Pt2AuIn4 in R-3m / r2SCAN / C11 110 GPa / C12 88.4 GPa / C13 86.1 GPa / C33 171 GPa / C44 33.8 GPa / C14 1.5 GPa
YWC2 in Pnma / r2SCAN / C11 400 GPa / C12 133 GPa / C13 138 GPa / C22 315 GPa / C23 150 GPa / C33 386 GPa
calcium metavanadate in C2/m / r2SCAN / C11 38.2 GPa / C12 8.3 GPa / C13 21.4 GPa / C22 185 GPa / C23 40.1 GPa / C33 69.7 GPa
Lu5Y11O24 in P1 / r2SCAN / C24 -0.4 GPa / C25 -0.2 GPa / C26 -8.8 GPa / C34 1.4 GPa / C35 0.8 GPa / C36 9.8 GPa
Y2IrSi2 in C2/m / r2SCAN / C11 190 GPa / C12 85.4 GPa / C13 51.8 GPa / C22 224 GPa / C23 62.6 GPa / C33 233 GPa
poitevinite (CuSO4·H2O) / r2SCAN / C24 -2.5 GPa / C25 -4.6 GPa / C26 -5.6 GPa / C34 3.0 GPa / C35 -3.2 GPa / C36 -5.0 GPa
ZnBe2Se3 in Cc / r2SCAN / C11 144 GPa / C12 44.9 GPa / C13 34.9 GPa / C22 145 GPa / C23 35.2 GPa / C33 150 GPa
ordered Ba0.5Ca0.5SnO3 in Pmn21 / r2SCAN / C11 272 GPa / C12 95.5 GPa / C13 103 GPa / C22 279 GPa / C23 96.2 GPa / C33 269 GPa
GdPdHg in P-62m / r2SCAN / C11 133 GPa / C12 84.6 GPa / C13 79.3 GPa / C33 101 GPa / C44 36.8 GPa
monoclinic sodium vanadium oxyphosphate / r2SCAN+U / C44 47.1 GPa / C55 74.4 GPa / C66 63.0 GPa / C15 26.6 GPa / C25 7.5 GPa / C35 11.2 GPa
K3SbO4 in P2/c / r2SCAN / C44 27.2 GPa / C55 41.9 GPa / C66 11.1 GPa / C15 14.2 GPa / C25 -10.7 GPa / C35 -9.0 GPa
Ag6AuIn in P-6m2 / r2SCAN / C11 148 GPa / C12 89.2 GPa / C13 74.0 GPa / C33 167 GPa / C44 24.9 GPa